Computed values

C15H13BrN2 in P-1, No. 2 was studied in r²SCAN+rVV10 shifted to the HSE06 gap, where its refractive index at long wavelengths equals 1.87, its electronic permittivity equals 3.48, its refractive index at 589 nm equals 1.94, its birefringence at long wavelengths equals 0.532, its birefringence at 589 nm equals 0.638 and its Abbe number equals 15.
Within r²SCAN+rVV10 shifted to the HSE06 gap, Cs1 H1 Pd1 in Cmcm, No. 63 is found to have a refractive index at long wavelengths of 2.28, an electronic permittivity of 5.18, a refractive index at 589 nm of 2.62, a birefringence at long wavelengths of 0.247, a birefringence at 589 nm of 0.663 and an onset of direct absorption at 1 per μm of 2.22 eV.
C12H20CuN12Na2O18 in P-1 was studied in r²SCAN+rVV10 shifted to the HSE06 gap, where its refractive index at long wavelengths equals 1.63, its electronic permittivity equals 2.67, its refractive index at 589 nm equals 1.65, its birefringence at long wavelengths equals 0.283, its birefringence at 589 nm equals 0.298 and its Abbe number equals 50.
H2 Li2 S1 Se1 in Pm, No. 6 was studied in r²SCAN shifted to the HSE06 gap, where its refractive index at long wavelengths equals 1.80, its electronic permittivity equals 3.24, its refractive index at 589 nm equals 1.84, its birefringence at long wavelengths equals 0.073, its birefringence at 589 nm equals 0.074 and its Abbe number equals 29.
Within r²SCAN shifted to the HSE06 gap, Cu1 F6 Rb1 Ru1 in C2/c, No. 15 is found to have a refractive index at long wavelengths of 1.76, an electronic permittivity of 3.11, a refractive index at 589 nm of 2.07, a birefringence at long wavelengths of 0.183, a birefringence at 589 nm of 0.497 and an onset of direct absorption at 1 per μm of 2.43 eV.
Rb1 S3 Si1 in P-1, No. 2 was studied in r²SCAN+rVV10 shifted to the HSE06 gap, where its refractive index at long wavelengths equals 2.17, its electronic permittivity equals 4.70, its refractive index at 589 nm equals 2.26, its birefringence at long wavelengths equals 0.378, its birefringence at 589 nm equals 0.461 and its Abbe number equals 17.
Al1 H1 Si1 Sr1 in P3m1, No. 156 was studied in r²SCAN shifted to the HSE06 gap, where its refractive index at long wavelengths equals 3.32, its electronic permittivity equals 11.0, its refractive index at 589 nm equals 4.15, its birefringence at long wavelengths equals 0.292, its birefringence at 589 nm equals 0.490 and its onset of direct absorption at 1 per μm equals 1.73 eV.
Within r²SCAN shifted to the HSE06 gap, CaAgF6 in P-1 is found to have a refractive index at long wavelengths of 2.09, an electronic permittivity of 4.35, a refractive index at 589 nm of 3.01, a birefringence at long wavelengths of 0.720, a birefringence at 589 nm of 2.498 and an onset of direct absorption at 1 per μm of 2.29 eV.